{"compound": "FeCaSrBaO6", "space_group": "F-43m", "method": "r²SCAN+U", "remark": "has imaginary modes", "most negative phonon frequency [cm^-1]": -23}
{"compound": "Nb2MgO4(010) surface", "space_group": "Pbcm", "system": "terminated by a half-occupied layer of Mg over 2 O, 2 Nb, 2 O, Mg and 2 O", "method": "DFT (r2SCAN)", "unoccupied surface-state position below the conduction band edge [eV]": 1.49, "tensile surface stress τ averaged over in-plane directions [N/m]": -2.1}